Calculated properties

Formula & Space group & Method & Remark & Result \\
\hline
CsSrBiBr6 & P-31c & PBEsol+D3(BJ) & doubtful: it includes the strain energy of another functional's geometry & E_form -1.84 eV atom⁻¹ \\
SrLuCuSe3 & Cmcm & r²SCAN & - & volume per atom 23.8 A^3/atom \\
CaCoSi3 & I4mm & r²SCAN & - & mean Bader atomic volume of calcium 12.3 Å³; mean Bader atomic volume of cobalt 15.8 Å³; mean Bader atomic volume of silicon 16.8 Å³ \\
RhPO4 & Imma & r²SCAN & - & vibrational Helmholtz free energy at 50 K 95 meV per atom; vibrational Helmholtz free energy at 100 K 94 meV per atom; vibrational Helmholtz free energy at 200 K 88 meV per atom; vibrational Helmholtz free energy at 298 K 77 meV per atom; vibrational Helmholtz free energy at 600 K 11 meV per atom; vibrational Helmholtz free energy at 1000 K -127 meV per atom \\